Computed values

## C2H8CdN4O8Re2S2 (P-1, #2)
r2SCAN+rVV10 results
E above hull: 100 meV atom⁻¹
E_coh per atom: 4.56 eV per atom
calculated density: 3.87 g/cm^3
DFT+SOC formation energy: -0.869 eV per atom

## U3NaCs3S8 (R-3m, #166)
r2SCAN+rVV10 results
E above hull: 19 meV atom⁻¹
E_coh per atom: 4.80 eV per atom
calculated density: 5.02 g/cm^3
DFT+SOC formation energy: -1.725 eV per atom

## Mo2Ca3Ba3N8 (P212121, #19)
DFT (r2SCAN) results
E above hull: 15 meV atom⁻¹
E_coh per atom: 5.03 eV per atom
calculated density: 4.76 g/cm^3

## Rb2OHI (P21/m, #11)
r2SCAN+rVV10 results
E above hull: 6 meV atom⁻¹
E_coh per atom: 3.21 eV per atom
calculated density: 3.63 g/cm^3
DFT+SOC formation energy: -1.546 eV per atom

## CsGeON (Pca21, #29)
DFT (r2SCAN) results
E above hull: 0.0 meV atom⁻¹
E_coh per atom: 4.14 eV per atom
calculated density: 5.27 g/cm^3

## BaMg2Sb2 (I4/mmm)
r2SCAN+rVV10 results
E above hull: 37 meV atom⁻¹
E_coh per atom: 3.21 eV per atom
calculated density: 4.68 g/cm^3
DFT+SOC formation energy: -0.921 eV per atom
experiment: BaMg2Sb2 (Al2CaSi2 type, P-3m1): density = 4.47 g/cm³ (X-ray density)

## TiCaO3 (P4mm, #99)
DFT (r2SCAN) results
E above hull: 55 meV atom⁻¹
E_coh per atom: 6.45 eV per atom
calculated density: 3.85 g/cm^3
experiment: TiCaO3 (orthorhombic perovskite, Pnma): density = 4.03 g/cm³ (from X-ray cell)

## Np2LiK2S6 (C2/m, #12)
r2SCAN+rVV10 results
E above hull: 77 meV atom⁻¹
E_coh per atom: 4.50 eV per atom
calculated density: 4.20 g/cm^3
DFT+SOC formation energy: -1.627 eV per atom